Computed values

Q: What does PBEsol, harmonic give for TiVH3 (P4/nmm, #129) (element: H)?
A: The lowest optical phonon at Γ (negative if imaginary) by PBEsol is 170 cm⁻¹, the highest phonon at Γ without the LO shift by PBEsol is 1398 cm⁻¹, the lowest phonon among the waves that double the cell (negative if imaginary) by PBEsol is 84 cm⁻¹, the most imaginary phonon (negative, or 0 if there is none) by PBEsol is 0 cm⁻¹, the top of the phonon spectrum by PBEsol is 1437 cm⁻¹ and the mean phonon frequency by PBEsol is 867 cm⁻¹.

Q: What does PBEsol, harmonic give for LuGaGe (Cmcm, #63) (element: Ge)?
A: The lowest optical phonon at Γ (negative if imaginary) by PBEsol is 56 cm⁻¹, the highest phonon at Γ without the LO shift by PBEsol is 201 cm⁻¹, the lowest phonon among the waves that double the cell (negative if imaginary) by PBEsol is 48 cm⁻¹, the most imaginary phonon (negative, or 0 if there is none) by PBEsol is 0 cm⁻¹, the top of the phonon spectrum by PBEsol is 203 cm⁻¹ and the mean phonon frequency by PBEsol is 127 cm⁻¹.